Calculated properties

With r2SCAN+rVV10, we obtain for CaSb2F12 (P-1) an effective mass of electrons in the layer plane of 0.89 mₑ, a m_e* (DOS) of 0.86 mₑ, an effective conduction band density of states (300 K) of 2e+19 per cm³, a ΔE to next CB of 0.88 eV, an effective mass of holes of 41 mₑ and a hole mass m_h along the layers of 43 mₑ.
Calculations on Pd2Te3 (Cmcm, orthorhombic) with r2SCAN+rVV10 yield an effective mass of electrons in the layer plane of 0.59 mₑ, a m_e* (DOS) of 0.49 mₑ, an effective conduction band density of states (300 K) of 8.5e+18 per cm³, a ΔE to next CB of 1.18 eV, an effective mass of holes of 0.85 mₑ and a hole mass m_h along the layers of 0.81 mₑ.
With r2SCAN+rVV10, we obtain for SnBiKS3 (P21/m, monoclinic) an effective mass of electrons in the layer plane of 0.41 mₑ, a m_e* (DOS) of 0.89 mₑ, an effective conduction band density of states (300 K) of 2.1e+19 per cm³, a ΔE to next CB of 0.72 eV, an effective mass of holes of 1.5 mₑ and a hole mass m_h along the layers of 2.7 mₑ.
With r2SCAN+rVV10, we obtain for TlCl4 (C2/m, monoclinic) an effective mass of electrons in the layer plane of 1.5 mₑ, a m_e* (DOS) of 1.5 mₑ, an effective conduction band density of states (300 K) of 4.4e+19 per cm³, a ΔE to next CB of 0.19 eV, an effective mass of holes of 9.4 mₑ and a hole mass m_h along the layers of 12 mₑ.
With r2SCAN+rVV10, we obtain for SbOF3 (P21/c, monoclinic) an effective mass of electrons in the layer plane of 0.59 mₑ, a m_e* (DOS) of 0.63 mₑ, an effective conduction band density of states (300 K) of 1.3e+19 per cm³, a ΔE to next CB of 1.58 eV, an effective mass of holes of 25 mₑ and a hole mass m_h along the layers of 21 mₑ.
With r2SCAN+rVV10, we obtain for palladium(II) sulfite (P21/m, monoclinic) an effective mass of electrons in the layer plane of 0.31 mₑ, a m_e* (DOS) of 1.4 mₑ, an effective conduction band density of states (300 K) of 4e+19 per cm³, a ΔE to next CB of 0.17 eV, an effective mass of holes of 1.5 mₑ and a hole mass m_h along the layers of 1.2 mₑ.
With r2SCAN+rVV10, we obtain for InTeBr (P21/c) an effective mass of electrons in the layer plane of 0.65 mₑ, a m_e* (DOS) of 1.3 mₑ, an effective conduction band density of states (300 K) of 3.9e+19 per cm³, a ΔE to next CB of 0.00 eV, an effective mass of holes of 0.79 mₑ and a hole mass m_h along the layers of 1.0 mₑ.
Calculations on GdInBr6 (C2) with r2SCAN+rVV10 yield an effective mass of electrons in the layer plane of 1.0 mₑ, a m_e* (DOS) of 0.72 mₑ, an effective conduction band density of states (300 K) of 1.5e+19 per cm³, an energy separation to the next conduction band of the same spin of 0.22 eV, an energy of the opposite-spin conduction band minimum above the CBM of 0.04 eV and an effective mass of holes of 2.1 mₑ.
With r2SCAN+rVV10, we obtain for RhSeF (C2/m, monoclinic) an effective mass of electrons in the layer plane of 0.58 mₑ, a m_e* (DOS) of 1.1 mₑ, an effective conduction band density of states (300 K) of 2.8e+19 per cm³, a ΔE to next CB of 0.83 eV, an effective mass of holes of 3.3 mₑ and a hole mass m_h along the layers of 3.1 mₑ.
Calculations on TlMgAsO4·6H2O (Pmn21, orthorhombic) with r2SCAN+rVV10 yield an effective mass of electrons in the layer plane of 1.2 mₑ, a m_e* (DOS) of 1.7 mₑ, an effective conduction band density of states (300 K) of 5.4e+19 per cm³, a ΔE to next CB of 0.22 eV, an effective mass of holes of 9.5 mₑ and a hole mass m_h along the layers of 7.1 mₑ.
With r2SCAN+rVV10, we obtain for gibbsite (ATH) an effective mass of electrons in the layer plane of 0.47 mₑ, a m_e* (DOS) of 0.47 mₑ, an effective conduction band density of states (300 K) of 8.1e+18 per cm³, a ΔE to next CB of 1.39 eV, an effective mass of holes of 15 mₑ and a hole mass m_h along the layers of 10 mₑ.
Calculations on Na2B2O4(OH)4·6H2O (P-1) with r2SCAN+rVV10 yield an effective mass of electrons in the layer plane of 2.0 mₑ, a m_e* (DOS) of 2.4 mₑ, an effective conduction band density of states (300 K) of 9.1e+19 per cm³, a ΔE to next CB of 0.61 eV, an effective mass of holes of 18 mₑ and a hole mass m_h along the layers of 14 mₑ.
Calculations on ZrTeSe4 (P2/m, monoclinic) with r2SCAN+rVV10 yield an effective mass of electrons in the layer plane of 0.32 mₑ, a m_e* (DOS) of 0.90 mₑ, an effective conduction band density of states (300 K) of 2.1e+19 per cm³, a ΔE to next CB of 0.15 eV, an effective mass of holes of 0.26 mₑ and a hole mass m_h along the layers of 0.20 mₑ.
With r2SCAN+rVV10, we obtain for C14H14N8NiO2 (P21/c, monoclinic) an effective mass of electrons in the layer plane of 9.9 mₑ, a m_e* (DOS) of 6.5 mₑ, an effective conduction band density of states (300 K) of 4.2e+20 per cm³, an energy separation to the next conduction band of the same spin of 0.00 eV, an energy of the opposite-spin conduction band minimum above the CBM of 0.02 eV and an effective mass of holes of 3.3 mₑ.
With r2SCAN+rVV10, we obtain for VCN2F (Cmcm, orthorhombic) an effective mass of electrons in the layer plane of 1.9 mₑ, a m_e* (DOS) of 5.2 mₑ, an effective conduction band density of states (300 K) of 3e+20 per cm³, an energy separation to the next conduction band of the same spin of 0.20 eV, an effective mass of holes of 3.1 mₑ and a hole mass m_h along the layers of 2.5 mₑ.
Calculations on Ga2InTe3 (C2/m, monoclinic) with r2SCAN+rVV10 yield an effective mass of electrons in the layer plane of 0.29 mₑ, a m_e* (DOS) of 0.57 mₑ, an effective conduction band density of states (300 K) of 1.1e+19 per cm³, a ΔE to next CB of 0.02 eV, an effective mass of holes of 0.60 mₑ and a hole mass m_h along the layers of 0.71 mₑ.